Computed values

crystal & symmetry & method & result \\
\hline
Sr2HfTiO6 & Pmm2 & PBEsol & unit cell volume 129.6 Å³; number of formula units Z 1 \\
ordered PbSnS1.5Se0.5 & Pm & MACE-MPA-0 (machine-learned potential) & unit cell volume 217.8 Å³; number of atoms in the cell 8; volume per atom 27.23 Å³ \\
V5Mo & P2/m & r2SCAN & unit cell volume 81.75 Å³; number of formula units Z 1 \\
Ta2Ni3Ga & P63/mmc & r2SCAN & unit cell volume (12 atoms) 158.5 Å³ \\